DFT results

Q: What does PBEsol give for tetragonal Zr2TiZn in P42/mmc, no. 131?
A: The elastic stiffness constant C33 is 212.6 GPa, the elastic stiffness constant C44 is 50.08 GPa, the ν_VRH is 0.272, the longitudinal sound velocity vl (polycrystalline) is 5.295 km/s, the vt (polycrystal) is 2.963 km/s and the θD from the mean sound velocity is 371.2 K.